Mn2PtTe6 (P-31m, no. 162)
functional: r2SCAN+rVV10
logarithmic volume derivative of the magnetic moment: 0.55
bulk modulus under hydrostatic loading: 33.8 GPa

CrAuAl2 (P4/mmm, no. 123)
functional: DFT (r2SCAN)
logarithmic volume derivative of the magnetic moment: 1.19
bulk modulus under hydrostatic loading: 120 GPa

Mn2FeInC (P4/mmm, no. 123)
functional: DFT (r2SCAN)
logarithmic volume derivative of the magnetic moment: 0.74
bulk modulus under hydrostatic loading: 128 GPa

Cu2Cr3NbS8 (P222_1, no. 17)
functional: DFT (r2SCAN)
logarithmic volume derivative of the magnetic moment: 0.47
bulk modulus under hydrostatic loading: 92.5 GPa

ScTi3S6 (P-1)
functional: DFT (r2SCAN)
logarithmic volume derivative of the magnetic moment: 2.74
bulk modulus under hydrostatic loading: 64.9 GPa

BaNiRuP2 (I-4m2)
functional: DFT (r2SCAN)
logarithmic volume derivative of the magnetic moment: 5.37
bulk modulus under hydrostatic loading: 86.2 GPa

Mn5Co3 (Cmmm)
functional: DFT (r2SCAN)
logarithmic volume derivative of the magnetic moment: 0.59
bulk modulus under hydrostatic loading: 144 GPa

NiPt3 (P63/mmc)
functional: DFT (r2SCAN)
logarithmic volume derivative of the magnetic moment: 1.42
bulk modulus under hydrostatic loading: 233 GPa

CrTi3Te8 (R-3m, no. 166)
functional: r2SCAN+rVV10
logarithmic volume derivative of the magnetic moment: 0.19
bulk modulus under hydrostatic loading: 25.4 GPa

YRu2Ga2 (I4/mmm)
functional: DFT (r2SCAN)
logarithmic volume derivative of the magnetic moment: 1.36
bulk modulus under hydrostatic loading: 140 GPa

ordered V3Sn0.5Ge0.5 (Pm-3, no. 200)
functional: DFT (r2SCAN)
logarithmic volume derivative of the magnetic moment: 7.52
bulk modulus under hydrostatic loading: 166 GPa

Nb3CoN (Cmcm)
functional: DFT (r2SCAN)
logarithmic volume derivative of the magnetic moment: 2.14

FeNi3 (Pmmn, no. 59)
functional: DFT (r2SCAN)
logarithmic volume derivative of the magnetic moment: 0.59

VCo2Zn (P4/mmm, no. 123)
functional: DFT (r2SCAN)
logarithmic volume derivative of the magnetic moment: 1.68
bulk modulus under hydrostatic loading: 175 GPa

Mn3PdPt12 (P4/mmm, no. 123)
functional: DFT (r2SCAN)
logarithmic volume derivative of the magnetic moment: 0.47
bulk modulus under hydrostatic loading: 231 GPa

Ti3NbSn2 (Cmmm)
functional: DFT (r2SCAN)
logarithmic volume derivative of the magnetic moment: 4.94
bulk modulus under hydrostatic loading: 124 GPa

Sc2Rh2O7 (Fd-3m)
functional: DFT (r2SCAN)
logarithmic volume derivative of the magnetic moment: 0.03
bulk modulus under hydrostatic loading: 222 GPa

V2Pt9In (P4/mmm)
functional: DFT (r2SCAN)
logarithmic volume derivative of the magnetic moment: 1.43
bulk modulus under hydrostatic loading: 240 GPa

Cr5Si3B (P6_3/mcm, no. 193)
functional: DFT (r2SCAN)
logarithmic volume derivative of the magnetic moment: 4.54
bulk modulus under hydrostatic loading: 190 GPa

Y5Ga4 (C2/m, no. 12)
functional: DFT (r2SCAN)
logarithmic volume derivative of the magnetic moment: 1.09
bulk modulus under hydrostatic loading: 62.4 GPa

BiGaCrO5 (C2/c, no. 15)
functional: r2SCAN+U
logarithmic volume derivative of the magnetic moment: 0.15
bulk modulus under hydrostatic loading: 106 GPa

Sr6PtBi2 (P-62m, no. 189)
functional: r2SCAN+rVV10
logarithmic volume derivative of the magnetic moment: 0.81
bulk modulus under hydrostatic loading: 32.4 GPa

Fe2Ni5Zn (I4/mmm, no. 139)
functional: DFT (r2SCAN)
logarithmic volume derivative of the magnetic moment: 0.77
bulk modulus under hydrostatic loading: 190 GPa

VCr2Rh9 (P4/mmm, no. 123)
functional: DFT (r2SCAN)
logarithmic volume derivative of the magnetic moment: 2.08
bulk modulus under hydrostatic loading: 241 GPa